First-principles data

[PBEsol+DMFT] B2 ruthenium aluminide (RuAl) (Pm-3m), (110) plane strained biaxially by -1.6%: electronic heat capacity coefficient γ = 4.352 mJ/(mol K²)
[PBEsol+DMFT] Hf-Mn-Fe compound Hf5Mn4Fe (P4/mmm): electronic heat capacity coefficient γ = 39.65 mJ/(mol K²)
[PBEsol+DMFT] Ta-Ni-Al compound TaNiAl (Imma), with the lattice vectors of TaAgAl: electronic heat capacity coefficient γ = 11.937 mJ/(mol K²)
[PBEsol+DMFT] NbMoVCrC2 (P4mm): electronic heat capacity coefficient γ = 9.072 mJ/(mol K²)
[PBEsol+DMFT] Co4PtAl3 (P4mm): electronic heat capacity coefficient γ = 137.76 mJ/(mol K²)
[PBEsol+DMFT] Ti-Ni-Zn compound Ti4NiZn (P4/mmm), (110) surface plane, 6.3 Å thin film: electronic heat capacity coefficient γ = 43.500 mJ/(mol K²)
[PBEsol+DMFT] Ca2CuF8 (calcium copper fluoride) (C2/m): electronic heat capacity coefficient γ = 43.75 mJ/(mol K²)
[PBEsol+DMFT] Ta-Ag-Co compound TaAgCo4 (F-43m), with the lattice vectors of TaRhCo4: electronic heat capacity coefficient γ = 40.896 mJ/(mol K²)
[PBEsol+DMFT] Ti-Cu-Al compound TiCuAl3 (P3m1): electronic heat capacity coefficient γ = 8.180 mJ/(mol K²)
[PBEsol+DMFT] Ir-Co compound Ir2Co5 (R-3m), (0001) plane strained biaxially by +2.25%: electronic heat capacity coefficient γ = 93.38 mJ/(mol K²)
[PBEsol+DMFT] L12 AuPd3 (Pm-3m): electronic heat capacity coefficient γ = 16.152 mJ/(mol K²)
[PBEsol+DMFT] (11-20)-oriented NiAs-type cobalt monoantimonide surface (CoSb), 3.8 Å thin film: electronic heat capacity coefficient γ = 11.184 mJ/(mol K²)
[PBEsol+DMFT] Ti3VSi2N2 (P-3m1): electronic heat capacity coefficient γ = 11.200 mJ/(mol K²)
[PBEsol+DMFT] ordered Mo0.5W0.5GeSi (Cmmm): electronic heat capacity coefficient γ = 0.636 mJ/(mol K²)
[PBEsol+DMFT] BaZrPd2Sb2 (P-3m1), -1.5% biaxial strain in the (0001) plane: electronic heat capacity coefficient γ = 5.424 mJ/(mol K²)
[PBEsol+DMFT] NbRu5NiAl5 (I-4m2): electronic heat capacity coefficient γ = 12.13 mJ/(mol K²)
[PBEsol+DMFT] Zr2MnIr2CoAl2 (P-4m2): electronic heat capacity coefficient γ = 13.624 mJ/(mol K²)
[PBEsol+DMFT] Sc-Ru-Ga-Sn compound Sc2Ru4GaSn (P4/mmm): electronic heat capacity coefficient γ = 24.672 mJ/(mol K²)
[PBEsol+DMFT] Co3Ni (P-6m2), -0.5% biaxial strain in the (0001) plane: electronic heat capacity coefficient γ = 55.16 mJ/(mol K²)
[PBEsol+DMFT] Ir-Co compound IrCo11 (P-62m): electronic heat capacity coefficient γ = 152.5 mJ/(mol K²)
[PBEsol+DMFT] Ti2GaO (titanium gallium oxide) (P6_3/mmc): electronic heat capacity coefficient γ = 8.120 mJ/(mol K²)
[PBEsol+DMFT] Co-Cu compound Co8Cu (I4/mmm): electronic heat capacity coefficient γ = 167.67 mJ/(mol K²)
[PBEsol+DMFT] MoAsO5 (C2/c), pressurized to 4 GPa: electronic heat capacity coefficient γ = 30.408 mJ/(mol K²)
[PBEsol+DMFT] PdNiAgIn2 (P3m1), at 4 GPa: electronic heat capacity coefficient γ = 6.795 mJ/(mol K²)
[PBEsol+DMFT] Li-Ir-Ni-Ga compound LiIrNiGa (F-43m): electronic heat capacity coefficient γ = 4.136 mJ/(mol K²)
[PBEsol+DMFT] W-Ir-Co compound WIr3Co2 (C2/m), (110) surface plane, 5.1 Å thin film: electronic heat capacity coefficient γ = 59.562 mJ/(mol K²)
[PBEsol+DMFT] Co-Sn compound CoSn4 (P4/nbm), (001) plane strained biaxially by -0.5%: electronic heat capacity coefficient γ = 6.275 mJ/(mol K²)
[PBEsol+DMFT] RuFeIr4 (Pmmm): electronic heat capacity coefficient γ = 25.440 mJ/(mol K²)
[PBEsol+DMFT] YMn2Al2C (yttrium manganese aluminum carbide) (P4/mmm): electronic heat capacity coefficient γ = 33.252 mJ/(mol K²)
[PBEsol+DMFT] MoSn2S2Se4 (P3m1), pressurized to 3 GPa: electronic heat capacity coefficient γ = 4.275 mJ/(mol K²)
[PBEsol+DMFT] Rh-Co compound Rh5Co (P4/mmm), pressurized to 1.5 GPa: electronic heat capacity coefficient γ = 35.916 mJ/(mol K²)
[PBEsol+DMFT] Ru-Zn compound RuZn7 (Fm-3m): electronic heat capacity coefficient γ = 9.832 mJ/(mol K²)